When KNaCe2Se4 in P2/m, monoclinic is calculated with r2SCAN+rVV10, the formation energy is -2.0 eV/atom. When Ca2MgSe3 in Immm, orthorhombic is calculated with DFT (r2SCAN), the electron mass (along a) is 0.38 m_e, the electron mass (along c) is 0.41 m_e and the electron mass (along b) is 0.54 m_e. When Li4GaRuO6 in C2, monoclinic is calculated with r2SCAN shifted to the HSE06 gap, the refractive index at long wavelengths is 2.18, the electronic permittivity is 4.75, the refractive index at 589 nm is 2.31, the birefringence at long wavelengths is 0.165, the birefringence at 589 nm is 0.237 and the Abbe number is 9.0. We ran DFT (r2SCAN) on the Y2PtSn (1 0 0) surface in P21/m, monoclinic (outermost layer Y, subsurface Y and PtSn) and found that its tensile surface stress averaged over directions is 1.1 N/m. We ran r2SCAN+U+rVV10 on MoF5 in C2/c, monoclinic and found that its electron density of states mass is 5.3 m_e, its effective density of conduction states at 300 K is 3.1e+20 per cm³, its distance to the next conduction band of its spin is 0.33 eV, its distance to the conduction bottom of the other spin is 0.53 eV, its hole mass is 12 m_e and its hole density of states mass is 12 m_e. We ran r2SCAN+U on juangodoyite Na2Cu(CO3)2 and found that its Curie Weiss temperature is 9.2 K. When ScTi2 in Pmmn, orthorhombic is calculated with DFT (r2SCAN), the states at the Fermi level is 0.69 per eV per atom. When a nitrogen–silicon defect pair (N_O–Si_Y) in cubic Y2O3 is calculated with PBE0 (remark: N_O–Si_Y(+5) has rearranged away from the named sites; N_O–Si_Y(+5) may not be converged), the transition level above valence band (+5/+4) is 0.98 eV. When V3Cr5 in Im-3m, cubic is calculated with DFT (r2SCAN), the formation energy is 0.1 eV/atom. We ran DFT (PBEsol) on SrBeSbH in P3m1, trigonal and found that its lowest optical phonon at the zone centre (negative if imaginary) is 125.8 cm⁻¹, its mean electronic relative permittivity is 9.896, its long-wavelength refractive index (mean over directions) is 3.146 and its birefringence (extraordinary less ordinary index) is -0.317. When HfBeB in P-6m2, hexagonal is calculated with DFT (r2SCAN), the reflectance (450 nm) is 24 %, the reflectance (550 nm) is 61 %, the reflectance (633 nm) is 62 % and the reflectance (650 nm) is 62 %. When Sr2BeHfS5 in Cmc21 is calculated with DFT (r2SCAN), the mean Bader basin volume (Sr) is 18.3 Å³, the mean Bader basin volume (Be) is 2.2 Å³, the mean Bader basin volume (Hf) is 12.3 Å³ and the mean Bader basin volume (S) is 29.5 Å³.